Crystal, Space group, System, Functional, Remark, Result
FeSi-type ruthenium monosilicide, "P213, #198", "C_{Si}, in the growth environment that most promotes this defect", r²SCAN with HSE06 band edges, -, energy of formation for net charge 0 with the electron chemical potential at the VBM 2.53 eV
PtOF2, Pca21, -, r²SCAN+rVV10 and r²SCAN, -, dominant Raman mode frequency 651 cm⁻¹; percent of the area under the Raman spectrum due to the strongest band 21; scattering efficiency of the strongest Raman line 950 ×10⁻⁹ per cm per sr; differential Raman cross section per unit volume summed over all lines 4400 ×10⁻⁹ per cm per sr; average high-frequency dielectric constant ε_∞ 5.63
C30H36B2O4, "P-1, #2", -, r²SCAN+rVV10, -, C–H nearest-neighbor distance 1.08 Å; C–O nearest-neighbor distance 1.37 Å; shortest C–C bond length 1.38 Å; B–O nearest-neighbor distance 1.39 Å
Na2Se2Sr, "P-3m1, #164", -, GGA-PBEsol, -, compression modulus 33 GPa
Y2Mo3O12, C2/c, -, r²SCAN, -, effective mass of electrons 3.30 m₀
Rh2CuSi, P4/mmm, -, r²SCAN, -, absorptive part of the interband relative permittivity at 0.5 eV 28; absorptive part of the interband relative permittivity at 0.75 eV 23; absorptive part of the interband relative permittivity at 1 eV 23; absorptive part of the interband relative permittivity at 1.25 eV 25; absorptive part of the interband relative permittivity at 1.5 eV 22; absorptive part of the interband relative permittivity at 2 eV 18
anatase (titania), -, Mo_{Ti}, DD-RSH-CAM, further charges may be stable, charge-state transition level (+/2+) referenced to the VBM 3.04 eV; charge-state transition level (+/2+) under the CBM 1.61 eV
AgBa6Mg, "I4/mmm, #139", -, r²SCAN, -, compression modulus 11 GPa
Nb2CrMo3, R-3m, -, GGA-PBEsol, -, ΔE_f 0.09 eV/atom
Ag6CuF12, "R-3, #148", -, r²SCAN, -, compression modulus 70 GPa
PtGeSb, P21/c, -, r²SCAN, -, compression modulus 122 GPa
Cs2Cu2Se4Th, "C2/m, #12", -, r²SCAN+rVV10, -, effective mass of holes in the b direction 0.41 m₀; hole eff. mass (a direction) 2.5 m₀
Ba2Cu2O5, "Pna21, #33", -, r²SCAN + spin-orbit coupling, "The undoped crystal's own electrons and holes change the coefficient by 10 μV/K or more up to 10¹⁹ per cm³ at 900 K, and the second set's often at heavier doping and lower temperature too. Those values, of which some even have their sign reversed, hang on the gap, and on giving electrons and holes the same relaxation time. r2SCAN usually makes a gap too narrow; The holes are so heavy that they may hop rather than move in bands, which the calculation assumes", relaxation-time-normalized electrical conductivity of the undoped crystal at 900 K 0.0033 ×10¹⁸ per Ω m s
Mg2Pd5Sb, "Pbam, #55", -, r²SCAN, -, bare intraband plasma frequency ħω_p 3.63 eV; lowest unscreened intraband plasma energy over electric-field directions 3.26 eV; plasmonic quality factor −ε_1/ε_2 at 633 nm 0.38; absorptance averaged over the solar spectrum in the opaque limit 37 %; daylight transmission at 10 nm thickness 24 %; hyperbolic window width 0.00 eV
ZnAl2Se3Te, P1, -, r²SCAN, -, mean atomic volume 25.9 A^3/atom
BiO4Y, "P21/c, #14", -, r²SCAN, -, elastic stiffness constant C46 5.8 GPa